[r2SCAN] tetragonal In1 Pd2 Zn1 (space group P4/mmm): nearest neighbours (Pd–In) = 2.74 Å, nearest neighbours (Pd–Zn) = 2.74 Å
[r2SCAN] orthorhombic Co2 Cr1 Ir1 (space group Amm2): nearest neighbours (Co–Co) = 2.50 Å, nearest neighbours (Co–Ir) = 2.56 Å, nearest neighbours (Cr–Co) = 2.56 Å